First-principles data

Within r2SCAN with HSE06 band edges, Ta on Mg's site in MgZn7Se8 (F-43m) (in the growth that favours it most) (remark: further charges may be stable) is found to have a midgap formation energy of 1.87 eV.